Calculated properties

At the r2SCAN+rVV10 level, CsAsTe2 (space group P21/c) shows a net magnetic moment of 0.00 μB/formula unit.
At the r2SCAN+rVV10 level, Cu2ZnSiTe3S (space group Cm) shows a net magnetic moment of 0.00 μB/formula unit.
According to DFT-r2SCAN, ScV₂Ga₄ (space group No. 139) has a net magnetic moment of 0.00 μB/formula unit.
According to DFT (LDA), L10 NiPd has a net magnetic moment of 0.98 μB/formula unit.
At the DFT-r2SCAN level, ZrZn₂Ge (space group No. 123) shows a net magnetic moment of 0.00 μB/formula unit.
According to DFT-r2SCAN, Nb₆Co₉Sb₈ (space group No. 216) has a net magnetic moment of 0.00 μB/formula unit.
At the DFT (LDA) level, V₂IrNi₂Si₄ (space group No. 156) (remark: another spin order may be lower) shows a net magnetic moment of 1.09 μB/formula unit.
At the DFT-r2SCAN level, MgPtSn₂ (space group No. 44) shows a net magnetic moment of 0.00 μB/formula unit.
At the DFT-PBE level, Y₃As₂ (space group No. 127) shows a net magnetic moment of 0.00 μB/formula unit.
At the DFT-PBEsol level, V₃Zn₃C (space group No. 227) shows a net magnetic moment of 0.00 μB/formula unit.
At the DFT-r2SCAN level, perovskite CaHfS₃ shows a net magnetic moment of 0.00 μB/formula unit.
According to DFT-r2SCAN, Au₄Ga₃Sn₃ (space group No. 156) has a net magnetic moment of 0.00 μB/formula unit.
According to r2SCAN+rVV10, NaGaI₄ (space group No. 7) has a net magnetic moment of 0.00 μB/formula unit.
At the DFT-HSE06 level, NaZnAuO₂ (space group No. 129) shows a net magnetic moment of 0.00 μB/formula unit.
According to r2SCAN+rVV10, pyrite-type NiS₂ has a net magnetic moment of 0.00 μB/formula unit.
According to DFT-r2SCAN, La₄Ni₂O₉ (space group No. 134) has a net magnetic moment of 0.00 μB/formula unit.
At the DFT-r2SCAN level, YGaN (space group P4/nmm) shows a net magnetic moment of 0.00 μB/formula unit.
According to DFT-HSE06, Zn₃AsP (space group No. 137) has a net magnetic moment of 0.00 μB/formula unit.
According to DFT-r2SCAN, Rh₅Co (space group No. 164) has a net magnetic moment of 2.70 μB/formula unit.
According to rev-vdW-DF2, Cr3S4-type Co₃Se₄ (remark: other calculations of this phase find no net moment) has a net magnetic moment of 1.59 μB/formula unit.
At the r2SCAN+rVV10 level, K5CdAs2 (space group P-3m1) shows a net magnetic moment of 0.00 μB/formula unit.
At the r2SCAN+rVV10 level, SrThN₂ (space group No. 166) shows a net magnetic moment of 0.00 μB/formula unit.
According to DFT-r2SCAN, K₄BN₂Cl (space group No. 14) has a net magnetic moment of 0.00 μB/formula unit.
At the r2SCAN+rVV10 level, TlCl (space group No. 62) shows a net magnetic moment of 0.00 μB/formula unit.